First-principles data

2H-CuFeO2 | r²SCAN+U | unit cell volume 91.44 Å³ | number of atoms in the cell 8 | volume per atom 11.43 Å³
antiperovskite Ca3SnO in Pm-3m | PBEsol | unit cell volume (Z = 1) 109.2 Å³
Ba2Pd in P-3m1 | r2SCAN | unit cell volume 140.0 Å³ | number of formula units Z 1
Bi3O4I in P4/mmm | PBEsol | unit cell volume 150.4 Å³ | number of atoms in the cell 8 | volume per atom 18.80 Å³
CoAuAl in F-43m | r2SCAN (remark: not the ground state) | unit cell volume (Z = 4) 207.6 Å³
CaNi2AgZn2 in P-3m1 | r2SCAN | unit cell volume (6 atoms) 99.48 Å³ | volume per atom 16.58 Å³
TaCuAl2 in Fmmm | PET-OMat-S (machine-learned potential) | unit cell volume 247.6 Å³ | number of atoms in the cell 16
BaSrLaNbO6 in Cm | MACE-MPA-0 (machine-learned potential) | unit cell volume (20 atoms) 322.7 Å³